formula & symmetry & theory & formation energy per atom [eV per atom] \\
\hline
ThCd2Pb & P4/mmm & DFT (r2SCAN) & -0.27 \\
Ca2PtGa3 & Cm & DFT (r2SCAN) & -0.79 \\
Sr3Ga2P4 & C2/c & r2SCAN+rVV10 & -1.06 \\
Rb4LuSbCl12 & P4/mmm & r2SCAN+rVV10 & -2.00 \\
BaZrAs2 & P63/mmc & r2SCAN+SOC & -1.35 \\
C14H13BrN2O2S & P-1 & r2SCAN+rVV10 & -0.08 \\
B14Se5 & Cm & r2SCAN+rVV10 & -0.17 \\
DyMnSi & P4/nmm & DFT (r2SCAN) & -0.68 \\